[HSE06 with spin-orbit coupling where it matters, at 300 K] AgZn₂O(BO₃) [#14], carriers: holes: density-of-states mass of the holes in HSE06 = 6.92 mₑ
[HSE06 with spin-orbit coupling where it matters, at 300 K] Zn₅Se₄S [#156]: density-of-states mass of the holes in HSE06 = 0.60 mₑ